DFT results

Compound  Symmetry  System  Theory  Isomer shift against a source in SmPd3 (Gd) [mm/s]  Quadrupole coupling (Gd) [mm/s]  Field gradient Vzz (Gd) [×10²¹ V/m²]  Field gradient's asymmetry (Gd)
GdIn₃S₆  P2₁/m  155Gd Mössbauer spectrum  r2SCAN meta-GGA  0.58  2.31  5.26  0.67
CsGdMgS₃  Cmcm  155Gd Mössbauer spectrum  r2SCAN+rVV10  0.50  4.22  9.60  0.58